Calculated properties

DFT-PBEsol run on ScTiRu6B (space group P4/nmm, tetragonal) finished: unit cell volume (Z = 2) = 244.1 Å³
r²SCAN+rVV10 run on InNbF6 (space group P42/mcm, tetragonal) finished: conventional cell volume = 277.8 Å³, number of formula units Z = 2
Tersoff (force field) run on zinc blende GaAs finished: volume of the conventional unit cell = 180.6 Å³, number of atoms in the cell = 8, volume per atom = 22.58 Å³
DFT-r2SCAN run on Na2HgSe2 (space group I4/mmm, tetragonal) finished: cell volume V (10 atoms) = 293.7 Å³, volume per atom = 29.37 Å³
r²SCAN+U run on Co2O(PO4) (space group Pnma, orthorhombic) finished: unit cell volume = 344.3 Å³, number of atoms in the cell = 32
DFT-r2SCAN run on alpha-NaVO3 finished: volume of the unit cell = 553.6 Å³, number of formula units Z = 8
DFT-r2SCAN run on MgNi3P2 (space group C2/m, monoclinic) finished: volume of the unit cell = 448.6 Å³, number of formula units Z = 6, volume per atom = 12.46 Å³
r²SCAN50 run on MgZn2P2 (space group P-3m1, trigonal) finished: unit-cell volume = 85.92 Å³, number of atoms in the cell = 5, volume per atom = 17.18 Å³